Computed values

hybrid DFT (HSE06) run on Li2FeF4 [P21/c] finished: theoretical band gap Eg = 4.32 eV
DFT (r2SCAN) run on HgB4O6F2 [P-1, no. 2] finished: Bader partial charge averaged over Hg sites = 1.29 e, Bader partial charge averaged over B sites = 2.45 e, Bader partial charge averaged over O sites = -1.57 e, Bader partial charge averaged over F sites = -0.85 e
DFT (PBEsol) run on stannic oxide [I4/m, no. 87], +1.12% shear strain between [100] and [001] finished: average electron effective mass = 0.30 mₑ; vs expt.: unstrained SnO2 (P42/mnm): electron mass = 0.3 m_e (density-of-states)
r²SCAN shifted to the HSE06 gap run on Pt(PO4)(OH) [P-1, no. 2] finished: long-wavelength refractive index = 2.09, ε∞ = 4.37, index of refraction at 589 nm = 2.17, double refraction at long wavelengths = 0.084, birefringence at 589 nm = 0.109, Abbe number = 16
r²SCAN+SOC run on ordered Sn0.25Ge0.25Si0.5 [I-42d, no. 122], holes (remark: The undoped crystal's own electrons and holes change the coefficient by 10 μV/K or more up to 10¹⁹ per cm³ at 900 K, and the second set's often at heavier doping and lower temperature too. Those values hang on the gap, and on giving electrons and holes the same relaxation time. r2SCAN usually makes a gap too narrow. HSE06 gives these bands a gap of 0.97 eV) finished: peak thermoelectric power factor per relaxation time at 300 K = 7.9 ×10¹⁰ W/(m K² s), peak thermoelectric power factor per relaxation time at 600 K = 28 ×10¹⁰ W/(m K² s), peak thermoelectric power factor per relaxation time at 900 K = 57 ×10¹⁰ W/(m K² s)
DFT (r2SCAN) run on BaPt3 [R-3m, no. 166], (11-20) surface plane, 9.1 Å film finished: DOS near EF (about ±0.2 eV) = 0.720 states/eV per atom
DFT (r2SCAN) run on TaMnIrGa [F-43m, no. 216] finished: average electron effective mass = 0.33 mₑ
r²SCAN and r²SCAN+rVV10 run on Mg3Si4O10(O2) [Cc, no. 9] finished: static εr = 6.0
DFT (r2SCAN) run on TlAgSrF6 [P4_2nm, no. 102] finished: valence-band hole effective mass within the ab plane = 3.3 mₑ
DFT (r2SCAN) run on NbCoIr [P6_3/mmc, no. 194] finished: single-crystal elastic constant C11 = 452 GPa, single-crystal elastic constant C12 = 219 GPa, single-crystal elastic constant C13 = 120 GPa, single-crystal elastic constant C33 = 526 GPa, single-crystal elastic constant C44 = 93.8 GPa
r²SCAN+rVV10 run on TaCr2Mo8 [C2/m, no. 12] finished: cell volume per atom = 15.0 Å³ per atom
DFT (r2SCAN) run on AuZn5 [P-62m, no. 189] finished: bulk modulus = 112 GPa
PET-OMat-S+D3(BJ) (machine-learned potential) run on K2ThCu2S4 [C2/m, no. 12], at 4.5 GPa finished: lowest optical phonon frequency at Γ (imaginary shown as negative) = 83.23 1/cm
r²SCAN+rVV10 run on RuAl(110) on SrAgP(10-10) (remark: this method failed a lab check: work of separation) finished: work per unit area to separate the interface into two free surfaces = 2.01 J m⁻²
DFT (r2SCAN) run on LaMg2CuAu4 [R-3m, no. 166] finished: width of the photon-energy range with hyperbolic dispersion = 0.00 eV, absorptive part ε2 of the interband dielectric function averaged from 800 to 2500 nm = 36
DFT (r2SCAN) run on GdCuOSe [P4/nmm] finished: electron DOS effective mass = 0.30 mₑ, 300 K effective density of conduction-band states NC = 4.1e+18 cm⁻³, separation between the lowest conduction band and the next one of the same spin = 0.20 eV, valence-band hole effective mass = 0.86 mₑ, effective hole mass for density of states calculations = 2.3 mₑ, valence band effective density of states Nv at 300 K = 8.8e+19 cm⁻³